Simulation summary

r²SCAN+rVV10 gives tetragonal CaGa₂Te₄ [#97] an average QTAIM atomic volume of Ca of 16.1 Å3, an average QTAIM atomic volume of Ga of 16.2 Å3 and an average QTAIM atomic volume of Te of 41.5 Å3.

DFT-r2SCAN predicts that monoclinic Ba₂CeThN₄ [#10] has an average QTAIM atomic volume of Ba of 24.7 Å3, an average QTAIM atomic volume of Ce of 17.6 Å3, an average QTAIM atomic volume of Th of 19.5 Å3 and an average QTAIM atomic volume of N of 17.0 Å3.

DFT-r2SCAN predicts that hexagonal ZrRhPt [#194] has an average QTAIM atomic volume of Zr of 12.1 Å3, an average QTAIM atomic volume of Rh of 17.7 Å3 and an average QTAIM atomic volume of Pt of 19.8 Å3.

r²SCAN+rVV10 gives monoclinic Ba₄As₂ICl [#10] an average QTAIM atomic volume of Ba of 30.5 Å3, an average QTAIM atomic volume of As of 47.5 Å3, an average QTAIM atomic volume of I of 53.0 Å3 and an average QTAIM atomic volume of Cl of 41.1 Å3.

r²SCAN+rVV10 gives BaSbI [Cmcm] an average QTAIM atomic volume of Ba of 28.6 Å3, an average QTAIM atomic volume of Sb of 37.4 Å3 and an average QTAIM atomic volume of I of 52.7 Å3.

r²SCAN+rVV10 gives YInSe3 [R3m] an average QTAIM atomic volume of Y of 15.2 Å3, an average QTAIM atomic volume of In of 21.1 Å3 and an average QTAIM atomic volume of Se of 36.1 Å3.

DFT-r2SCAN predicts that Ca2MgCu [Cmcm] has an average QTAIM atomic volume of Ca of 17.8 Å3, an average QTAIM atomic volume of Mg of 31.0 Å3 and an average QTAIM atomic volume of Cu of 41.5 Å3.

DFT-r2SCAN gives rhombohedral Li₄Ti₃S₈ [#166] an average QTAIM atomic volume of Li of 3.6 Å3, an average QTAIM atomic volume of Ti of 8.8 Å3 and an average QTAIM atomic volume of S of 29.0 Å3.

DFT-r2SCAN gives Au3Ga [Imm2] an average QTAIM atomic volume of Au of 19.1 Å3 and an average QTAIM atomic volume of Ga of 12.2 Å3.

r²SCAN+rVV10 predicts that monoclinic BaZnSn₂S₆ [#15] has an average QTAIM atomic volume of Ba of 27.8 Å3, an average QTAIM atomic volume of Zn of 13.3 Å3, an average QTAIM atomic volume of Sn of 16.9 Å3 and an average QTAIM atomic volume of S of 30.3 Å3.

DFT-r2SCAN gives Ra3CaTa2O9 [P-3m1] an average QTAIM atomic volume of Ra of 25.1 Å3, an average QTAIM atomic volume of Ca of 11.0 Å3, an average QTAIM atomic volume of Ta of 9.1 Å3 and an average QTAIM atomic volume of O of 13.7 Å3.

DFT-r2SCAN predicts that monoclinic Ce₄B₂N₅ [#12] has an average QTAIM atomic volume of Ce of 17.9 Å3, an average QTAIM atomic volume of B of 5.3 Å3 and an average QTAIM atomic volume of N of 13.7 Å3.

DFT-r2SCAN gives HfZrMoPt [P4mm] an average QTAIM atomic volume of Hf of 14.0 Å3, an average QTAIM atomic volume of Zr of 13.9 Å3, an average QTAIM atomic volume of Mo of 21.1 Å3 and an average QTAIM atomic volume of Pt of 23.9 Å3.

DFT-r2SCAN gives Sr2CaPd [Pnma] an average QTAIM atomic volume of Sr of 28.1 Å3, an average QTAIM atomic volume of Ca of 32.7 Å3 and an average QTAIM atomic volume of Pd of 58.0 Å3.

r²SCAN+rVV10 predicts that K2CeI4Br2 [C2/m] has an average QTAIM atomic volume of K of 24.9 Å3, an average QTAIM atomic volume of Ce of 19.5 Å3, an average QTAIM atomic volume of I of 52.1 Å3 and an average QTAIM atomic volume of Br of 41.9 Å3.

DFT-r2SCAN gives trigonal BiRhTiO₆ [#149] an average QTAIM atomic volume of Bi of 14.6 Å3, an average QTAIM atomic volume of Rh of 10.8 Å3, an average QTAIM atomic volume of Ti of 6.8 Å3 and an average QTAIM atomic volume of O of 12.3 Å3.

DFT-r2SCAN predicts that tetragonal Co₃RuIr₁₂ [#123] has an average QTAIM atomic volume of Co of 9.3 Å3, an average QTAIM atomic volume of Ru of 12.2 Å3 and an average QTAIM atomic volume of Ir of 14.9 Å3.

r²SCAN+rVV10 predicts that tetragonal Ba₄BiAs₂ [#122] has an average QTAIM atomic volume of Ba of 29.7 Å3, an average QTAIM atomic volume of Bi of 52.9 Å3 and an average QTAIM atomic volume of As of 44.7 Å3.

DFT-r2SCAN predicts that tetragonal LaRuIrGa₂ [#119] has an average QTAIM atomic volume of La of 20.9 Å3, an average QTAIM atomic volume of Ru of 20.0 Å3, an average QTAIM atomic volume of Ir of 22.8 Å3 and an average QTAIM atomic volume of Ga of 15.2 Å3.

DFT-r2SCAN gives trigonal SrMgPd₂Ge₂ [#164] an average QTAIM atomic volume of Sr of 20.0 Å3, an average QTAIM atomic volume of Mg of 5.6 Å3, an average QTAIM atomic volume of Pd of 24.0 Å3 and an average QTAIM atomic volume of Ge of 23.7 Å3.

DFT-r2SCAN predicts that monoclinic Sc₆Se₅S [#12] has an average QTAIM atomic volume of Sc of 11.5 Å3, an average QTAIM atomic volume of Se of 29.4 Å3 and an average QTAIM atomic volume of S of 25.1 Å3.

r²SCAN+U predicts that monoclinic Tl₃NpBr₆ [#14] has an average QTAIM atomic volume of Tl of 33.7 Å3, an average QTAIM atomic volume of Np of 22.1 Å3 and an average QTAIM atomic volume of Br of 41.2 Å3.

DFT-r2SCAN predicts that Sr2ScRhO5 [Cmc21] has an average QTAIM atomic volume of Sr of 15.8 Å3, an average QTAIM atomic volume of Sc of 8.8 Å3, an average QTAIM atomic volume of Rh of 13.4 Å3 and an average QTAIM atomic volume of O of 13.4 Å3.

DFT-r2SCAN predicts that monoclinic BiCrO₄F [#12] has an average QTAIM atomic volume of Bi of 16.4 Å3, an average QTAIM atomic volume of Cr of 7.3 Å3, an average QTAIM atomic volume of O of 16.6 Å3 and an average QTAIM atomic volume of F of 16.1 Å3.